DFT results

We ran r2SCAN meta-GGA on Zr2Ni6Zn [P-3m1] and found that its principal component of the electric field gradient at the zirconium site is 0.95 ×10²¹ V/m², its asymmetry parameter of the electric field gradient at Zr is 0.00, its Zr quadrupolar coupling constant CQ (absolute value) is 4.04 MHz, its highest ν_NQR(Zr) is 1.21 MHz, its principal component of the electric field gradient at the nickel site is 3.16 ×10²¹ V/m² and its asymmetry parameter of the electric field gradient at Ni is 0.59.

We ran r2SCAN meta-GGA on Ca2SnSbO6 [P21/m] and found that its principal component of the electric field gradient at the tin site is 2.25 ×10²¹ V/m², its asymmetry parameter of the electric field gradient at Sn is 0.62, its principal component of the electric field gradient at the antimony site is -1.93 ×10²¹ V/m², its asymmetry parameter of the electric field gradient at Sb is 0.81, its Sb quadrupolar coupling constant CQ (absolute value) is 25.4 MHz and its highest ν_NQR(Sb) is 6.92 MHz.

We ran r2SCAN+rVV10 on AsS [C2/m] and found that its principal component of the electric field gradient at the arsenic site is -22.6 ×10²¹ V/m², its asymmetry parameter of the electric field gradient at As is 0.47, its As quadrupolar coupling constant CQ (absolute value) is 170 MHz, its highest ν_NQR(As) is 88.1 MHz, its principal component of the electric field gradient at the sulfur site is -20.5 ×10²¹ V/m² and its asymmetry parameter of the electric field gradient at S is 0.37.

When Sr5Ti2N6 [C2/c] is calculated with r2SCAN meta-GGA, the principal component of the electric field gradient at the titanium site is 6.55 ×10²¹ V/m², the asymmetry parameter of the electric field gradient at Ti is 0.32, the Ti quadrupolar coupling constant CQ (absolute value) is 39.1 MHz and the highest ν_NQR(Ti) is 8.30 MHz.

When ScGaAl [Pnma] is calculated with r2SCAN meta-GGA, the principal component of the electric field gradient at the scandium site is -0.72 ×10²¹ V/m², the asymmetry parameter of the electric field gradient at Sc is 0.64, the Sc quadrupolar coupling constant CQ (absolute value) is 3.81 MHz, the highest ν_NQR(Sc) is 0.781 MHz, the principal component of the electric field gradient at the gallium site is 5.45 ×10²¹ V/m² and the asymmetry parameter of the electric field gradient at Ga is 0.11.

When Li7N2Br [Cmmm] is calculated with r2SCAN meta-GGA, the principal component of the electric field gradient at the nitrogen site is -0.40 ×10²¹ V/m², the asymmetry parameter of the electric field gradient at N is 0.65, the N quadrupolar coupling constant CQ (absolute value) is 0.196 MHz, the highest ν_NQR(N) is 0.179 MHz, the principal component of the electric field gradient at the bromine site is 5.20 ×10²¹ V/m² and the asymmetry parameter of the electric field gradient at Br is 0.15.

When LaY2P3 [Immm] is calculated with r2SCAN meta-GGA, the principal component of the electric field gradient at the lanthanum site is -3.51 ×10²¹ V/m², the asymmetry parameter of the electric field gradient at La is 0.18, the La quadrupolar coupling constant CQ (absolute value) is 17.5 MHz, the highest ν_NQR(La) is 3.73 MHz, the principal component of the electric field gradient at the yttrium site is 1.58 ×10²¹ V/m² and the asymmetry parameter of the electric field gradient at Y is 0.04.

When GdTi2O5 [Pbam] is calculated with r2SCAN+U, the principal component of the electric field gradient at the gadolinium site is 14.1 ×10²¹ V/m², the asymmetry parameter of the electric field gradient at Gd is 0.99, the Gd quadrupolar coupling constant CQ (absolute value) is 433 MHz and the highest ν_NQR(Gd) is 249 MHz.

When CaY2Te3 [P-3m1] is calculated with r2SCAN+rVV10, the principal component of the electric field gradient at the calcium site is 0.02 ×10²¹ V/m², the principal component of the electric field gradient at the yttrium site is -0.10 ×10²¹ V/m² and the asymmetry parameter of the electric field gradient at Y is 0.00.

When Pd7Cu2 [C2/m] is calculated with r2SCAN meta-GGA, the principal component of the electric field gradient at the copper site is 0.30 ×10²¹ V/m², the asymmetry parameter of the electric field gradient at Cu is 0.44, the Cu quadrupolar coupling constant CQ (absolute value) is 1.61 MHz and the highest ν_NQR(Cu) is 0.833 MHz.

When Ca2Ni4Sb3As [P-4m2] is calculated with r2SCAN meta-GGA, the principal component of the electric field gradient at the calcium site is 0.43 ×10²¹ V/m², the asymmetry parameter of the electric field gradient at Ca is 0.58, the Ca quadrupolar coupling constant CQ (absolute value) is 0.428 MHz, the highest ν_NQR(Ca) is 0.089 MHz, the principal component of the electric field gradient at the arsenic site is -12.1 ×10²¹ V/m² and the asymmetry parameter of the electric field gradient at As is 0.00.

We ran r2SCAN meta-GGA on Zr6OS [R-3] and found that its principal component of the electric field gradient at the zirconium site is -5.35 ×10²¹ V/m², its asymmetry parameter of the electric field gradient at Zr is 0.52, its Zr quadrupolar coupling constant CQ (absolute value) is 22.7 MHz, its highest ν_NQR(Zr) is 6.51 MHz, its principal component of the electric field gradient at the oxygen site is -0.25 ×10²¹ V/m² and its asymmetry parameter of the electric field gradient at O is 0.00.